## rhombohedral ZnTiBr6 [R-3]
GGA-PBEsol results
cell volume (hexagonal axes, Z = 3): 607.1 Å³

## cubic LaYO3 [Pm-3m]
PET-MAD-S 1.6 (machine-learned potential) results
cell volume: 78.27 Å³
number of atoms in the cell: 5

## triclinic Mg2Ga2(CN2)5 [P-1]
r²SCANh results
cell volume (Z = 1): 210.7 Å³

## tetragonal ordered ZnSe0.2S0.8 [I-4]
r²SCAN+rVV10 results
cell volume: 398.4 Å³
number of atoms in the cell: 20
volume per atom: 19.92 Å³

## trirutile NiTa2O6
GGA-PBEsol results
cell volume: 201.0 Å³
number of formula units Z: 2
volume per atom: 11.17 Å³

## Li2HgPb [P4/mmm]
r²SCAN+rVV10 results
cell volume (4 atoms): 78.36 Å³
volume per atom: 19.59 Å³

## trigonal PtSn2 [P-3m1]
PBE+D3(BJ) results
cell volume (3 atoms): 67.86 Å³
volume per atom: 22.62 Å³

## tetragonal LaAgOSe [P4/nmm]
r²SCAN+D4 results
cell volume: 158.5 Å³
number of atoms in the cell: 8

## monoclinic Si3CSn2 [Cm]
revPBE results
cell volume: 247.0 Å³
number of formula units Z: 2

## rhombohedral SrMg2Ag2Sn2 [R-3m]
GGA-PBEsol results
cell volume (hexagonal axes, Z = 3): 495.0 Å³
volume per atom: 23.57 Å³

## Cr2CN [Pmmn]
GGA-PBEsol results
cell volume: 63.77 Å³
number of atoms in the cell: 8

## monoclinic SnSbP [C2/m]
r²SCAN+rVV10 results
cell volume (Z = 4): 310.3 Å³